Computed values

AlWCN in P3m1
functional: optB86b-vdW
average DOS within approximately ±0.2 eV of the Fermi level: 0.248 states/eV per atom
mean magnitude of the group velocity on the Fermi surface: 3.945 10⁵ m/s

ordered Ti₀.₅Zr₀.₅C in #141, cell parameters taken from HfZrC₂
functional: WC
average DOS within approximately ±0.2 eV of the Fermi level: 0.161 states/eV per atom